Computed values

Within r2SCAN + SOC, Fe2Ni7Zn2 [P-1, No. 2] is found to have a MAE/V of 0.21 MJ/m³, a magnetocrystalline anisotropy field μ₀H_A of 0.57 T, a magnetic hardness parameter of 0.56, a theoretical (BH)_max of 164 kJ/m³ and a net spin magnetization of 0.91 T.
Within r²SCAN, In2TeO6 (indium tellurate) [Pnnm, No. 58] (T = 600 K) is found to have a frequency ω at which the normalized cumulative κ_L of 100 nm grains reaches 50% of 73 1/cm and a frequency ω at which the normalized cumulative κ_L of 100 nm grains reaches 90% of 161 1/cm.
Within HSE06 + SOC, electron carriers in BaYAgTeSe2 [Cmcm, No. 63] is found to have a peak thermoelectric power factor per relaxation time at room temperature of 4.7 ×10¹⁰ W/(m K² s), a peak thermoelectric power factor per relaxation time at 600 K of 12 ×10¹⁰ W/(m K² s) and a peak thermoelectric power factor per relaxation time at 900 K of 22 ×10¹⁰ W/(m K² s).
LaAu [Pnma, No. 62] was studied in r²SCAN, where its shear modulus equals 18.3 GPa, its modulus of elasticity in tension equals 50.6 GPa, its Poisson's ratio equals 0.38, its crystal density equals 10.1 g/cc, its bulk modulus of elasticity equals 71.1 GPa and its universal anisotropy index A^U equals 0.51.